With GGA-PBEsol, we obtain for Pt2PdNiGe4 (space group Pm) (-1.5% uniaxial strain along [001]) a distance from Ge to its farthest first-shell neighbor of 2.895 angstrom and an average strain perpendicular to the loading direction of 0.519 %.